Computed values

According to PBE+U, V6Ag3O13 (C2/m) has a cell volume V of 530.2 Å³, a number of atoms in the cell of 44 and a volume per atom of 12.05 Å³.

At the r2SCAN meta-GGA level, In2TeSe (R3m) shows a cell volume V (hexagonal axes) of 408.0 Å³ and a number of formula units Z of 3.